Computed values

Compound	Space group	Theory	Result
FrCuF3	P4/mbm, #127	HSE	sizes of the largest moments within atomic spheres (Cu) 0.79 μB
KPtS2O9	P-1, #2	HSE	sizes of the largest moments within atomic spheres (O) 0.51 μB
NaMnInCl6	P42nm	HSE	sizes of the largest moments within atomic spheres (Mn) 4.50 μB
Ba3RuN3	Cmcm, #63	HSE	sizes of the largest moments within atomic spheres (Ru) 0.41 μB; sizes of the largest moments within atomic spheres (N) 0.12 μB